{"formula": "AsSbY", "sg": "P4/nmm", "xc": "PBEsol+D3(BJ)", "electronic DOS in a window of about ±0.4 eV centered on the Fermi energy [states/eV per atom]": 0.607}
{"formula": "Ag₅Pt₇", "sg": "P2/m", "case": "neutral platinum-on-silver antisite defect (Pt_Ag) (next to 8 Ag and 4 Pt), 24-atom supercell", "xc": "DFT (r2SCAN)", "electronic DOS in a window of about ±0.4 eV centered on the Fermi energy [states/eV per atom]": 0.854}
{"formula": "Mo₅Nb₂Ta", "sg": "I4/mmm", "xc": "hybrid DFT (HSE06)", "electronic DOS in a window of about ±0.4 eV centered on the Fermi energy [states/eV per atom]": 0.472}
{"formula": "Sn", "sg": "Cmcm", "case": "-3% biaxial strain in the (001) plane", "xc": "DFT-LDA", "electronic DOS in a window of about ±0.4 eV centered on the Fermi energy [states/eV per atom]": 0.117}
{"formula": "MnRh₂Sc", "sg": "Fm3̄m", "case": "cobalt replacing rhodium (Co_Rh), substitution level 1/16", "xc": "hybrid DFT (HSE06)", "electronic DOS in a window of about ±0.4 eV centered on the Fermi energy [states/eV per atom]": 0.307, "spin polarization near EF [%]": -18.72, "net spin magnetization integrated over the cell [μ_B]": 39.75, "maximum local spin moment [μ_B]": 4.339}
{"formula": "Ge₂HfNi₂Zr", "sg": "Pmn2₁", "xc": "DFT (r2SCAN)", "remark": "doubtful: the average over energy may be far from the value at the Fermi level itself, and can even change the other way", "electronic DOS in a window of about ±0.4 eV centered on the Fermi energy [states/eV per atom]": 0.389}
{"formula": "NbS2", "case": "sheet", "xc": "hybrid DFT (HSE06)", "electronic DOS in a window of about ±0.4 eV centered on the Fermi energy [states/eV per atom]": 0.439}
{"formula": "4H-NbSe2", "sg": "P-6m2", "case": "Rh substituting for Nb (site 2 of 3), 1 in 12", "xc": "HSE06+D3(BJ)", "electronic DOS in a window of about ±0.4 eV centered on the Fermi energy [states/eV per atom]": 0.471}
{"formula": "Nb16CuRh15", "sg": "I4/mmm", "xc": "r2SCAN+D3(BJ)", "electronic DOS in a window of about ±0.4 eV centered on the Fermi energy [states/eV per atom]": 0.809}
{"formula": "BiCaPd₆", "sg": "P4/mmm", "case": "strontium replacing calcium (Sr_Ca), substitution level 1/4", "xc": "hybrid DFT (HSE06)", "electronic DOS in a window of about ±0.4 eV centered on the Fermi energy [states/eV per atom]": 0.263}
{"formula": "PbPd₈Sn₃", "sg": "Pm", "case": "-3% uniaxial strain parallel to [100]", "xc": "vdW-DF-C09", "electronic DOS in a window of about ±0.4 eV centered on the Fermi energy [states/eV per atom]": 0.379}
{"formula": "PdSi₄WZr₂", "sg": "Pm", "xc": "LAK", "electronic DOS in a window of about ±0.4 eV centered on the Fermi energy [states/eV per atom]": 0.332}
{"formula": "MoNb₁₄Rh", "sg": "P4/mmm", "case": "tungsten replacing niobium (W_Nb) (site 1 of 5), substitution level 1/28", "xc": "BEEF-vdW", "electronic DOS in a window of about ±0.4 eV centered on the Fermi energy [states/eV per atom]": 1.044}
{"formula": "NbVB2", "sg": "P21/m", "case": "P21/m order with 60% unlike pairs", "xc": "DFT (PBEsol)", "electronic DOS in a window of about ±0.4 eV centered on the Fermi energy [states/eV per atom]": 0.304, "relative energy vs. Amm2 ordering [meV atom⁻¹]": 18.95}
{"formula": "Cu₄GeS₂SnTe₄", "sg": "Pmn2₁", "case": "2/2 superlattice", "xc": "DFT (r2SCAN)", "electronic DOS in a window of about ±0.4 eV centered on the Fermi energy [states/eV per atom]": 0.275}
{"formula": "AlC₂Hf₃ MAX phase", "case": "neutral aluminum vacancy (V_Al), 36-atom supercell", "xc": "WC", "electronic DOS in a window of about ±0.4 eV centered on the Fermi energy [states/eV per atom]": 0.331}
{"formula": "CrNa₂Se₄Ti", "sg": "P2/m", "xc": "DFT (r2SCAN)", "electronic DOS in a window of about ±0.4 eV centered on the Fermi energy [states/eV per atom]": 0.340, "spin polarization near EF [%]": 97.87, "maximum local spin moment [μ_B]": 3.327}
{"formula": "Br₆MnTlV", "sg": "P312", "case": "neutral bromine vacancy (Vac_Br), 27-atom supercell", "xc": "DFT (PBEsol)", "electronic DOS in a window of about ±0.4 eV centered on the Fermi energy [states/eV per atom]": 0.448, "spin polarization near EF [%]": 99.99, "net spin magnetization integrated over the cell [μ_B]": 22, "maximum local spin moment [μ_B]": 4.414}
{"formula": "Co₈NbTi₃", "sg": "Cm", "case": "tantalum replacing titanium (Ta_Ti) (next to 12 Co and 4 Ti), substitution level 1/9", "xc": "DFT (r2SCAN)", "remark": "doubtful: the cells may differ in a second way, such as a distortion that only some of them made, so their differences needn't come from the stated change", "electronic DOS in a window of about ±0.4 eV centered on the Fermi energy [states/eV per atom]": 1.287}
{"formula": "MgRh4Al3", "sg": "P4/mmm", "case": "neutral Mg vacancy, 32-atom cell", "xc": "hybrid DFT (HSE06)", "electronic DOS in a window of about ±0.4 eV centered on the Fermi energy [states/eV per atom]": 0.216}
{"formula": "Ag₃Au₃CuIn₅", "sg": "P3m1", "xc": "WC", "electronic DOS in a window of about ±0.4 eV centered on the Fermi energy [states/eV per atom]": 0.372}
{"formula": "Ge₄Ta₃Zr₂", "sg": "P2₁/c", "xc": "HSEsol", "electronic DOS in a window of about ±0.4 eV centered on the Fermi energy [states/eV per atom]": 0.294}
{"formula": "C₂N₅Nb₇", "sg": "Immm", "case": "+1% isotropic strain within the (010) plane", "xc": "SCAN+rVV10", "electronic DOS in a window of about ±0.4 eV centered on the Fermi energy [states/eV per atom]": 0.411}
{"formula": "CuS₃Sn", "sg": "P2₁/m", "xc": "r2SCAN+rVV10", "electronic DOS in a window of about ±0.4 eV centered on the Fermi energy [states/eV per atom]": 0.311}
{"formula": "Ag4Sn2Se5", "sg": "P-1", "case": "S substituting for Se (next to 6 Sn), 1 in 15", "xc": "N12", "electronic DOS in a window of about ±0.4 eV centered on the Fermi energy [states/eV per atom]": 0.486}
{"formula": "B₄InP₅", "sg": "Cm", "xc": "HISS", "electronic DOS in a window of about ±0.4 eV centered on the Fermi energy [states/eV per atom]": 0.010}
{"formula": "Se₅Te₃VZr₃", "sg": "P3m1", "case": "cell parameters taken from VPt₃Se₅Te₃", "xc": "rVV10", "electronic DOS in a window of about ±0.4 eV centered on the Fermi energy [states/eV per atom]": 0.456, "spin polarization near EF [%]": 39.58, "maximum local spin moment [μ_B]": 1.525}
{"formula": "In₄IrPd₃", "sg": "P4/mmm", "case": "neutral palladium-on-indium antisite defect (Pd_In) (next to 6 In, 4 Ir and 4 Pd), 32-atom supercell", "xc": "hybrid DFT (HSE06)", "electronic DOS in a window of about ±0.4 eV centered on the Fermi energy [states/eV per atom]": 0.284}
{"formula": "C₇GePb₂Si₆", "sg": "R3m", "xc": "TASK", "electronic DOS in a window of about ±0.4 eV centered on the Fermi energy [states/eV per atom]": 0.096}
{"formula": "Cu₃Mg₂Ni", "sg": "R3̄m", "case": "aluminum replacing magnesium (Al_Mg), substitution level 1/8", "xc": "hybrid DFT (HSE06)", "electronic DOS in a window of about ±0.4 eV centered on the Fermi energy [states/eV per atom]": 0.271}
{"formula": "O₆Ti₃V", "sg": "Pm", "case": "neutral titanium vacancy (Vac_Ti) (site 2 of 3), 30-atom supercell", "xc": "DFT (r2SCAN)", "electronic DOS in a window of about ±0.4 eV centered on the Fermi energy [states/eV per atom]": 0.287, "spin polarization near EF [%]": -16.91, "net spin magnetization integrated over the cell [μ_B]": 4.99, "maximum local spin moment [μ_B]": 1.972}
{"formula": "TiCu2", "sg": "Fd-3m", "case": "Mn substituting for Cu, 1 in 16", "xc": "DFT (r2SCAN)", "electronic DOS in a window of about ±0.4 eV centered on the Fermi energy [states/eV per atom]": 0.901, "spin polarization near EF [%]": 24.38, "maximum local spin moment [μ_B]": 3.633}